How well do first-principles methods describe hercynite (FeAl2O4)?

Formation energy: calculated: PBE+U -2.819 eV/atom; HSE06 -2.726 eV/atom; rev-vdW-DF2 -2.567 eV/atom; PBE -2.37 eV/atom; r²SCAN -2.724 eV/atom; PBE0 -2.731 eV/atom; LAK -2.733 eV/atom; LDA -2.67 eV/atom; r2SCAN+D4 -2.776 eV/atom; optB88-vdW -2.685 eV/atom; revPBE -2.231 eV/atom; PBEsol -2.442 eV/atom; the RPA on formation and cohesion (on r2SCAN's orbitals) -2.84 eV/atom; MS2 -2.562 eV/atom | expt.: -1995.3 kJ/mol, or -2.9543 eV/atom (formation enthalpy, 298 K); -470 kcal/mol, or -2.91 eV/atom (formation enthalpy, 298 K)
C11: calculated: LDA 296 GPa; r2SCAN+D4 280 GPa; vdW-DF-cx 246 GPa; rev-vdW-DF2 244 GPa; HSE06 274 GPa; PBE0 274 GPa; LAK 277 GPa; PBEsol 262 GPa; BEEF-vdW 248 GPa; HSEsol 285 GPa; r²SCAN 277 GPa; r2SCAN+rVV10 279 GPa; AM05 266 GPa; vdW-DF3-opt2 250 GPa | expt.: 266 GPa (hercynite, spinel, single crystal, 298 K)
Poisson's ratio: calculated: r2SCAN+rVV10 0.327; r2SCAN0 0.319; r2SCAN+D4 0.325; PBE0 0.317; PBEsol 0.329; HSE06 0.316; LAK 0.312; LDA 0.325; vdW-DF-cx 0.34; PBE+U 0.308; r2SCAN+U 0.317; r²SCAN 0.322; AM05 0.32; optB86b-vdW 0.346 | expt.: 0.324 (spinel, 298 K, Hill average from single-crystal constants, ultrasonic pulse)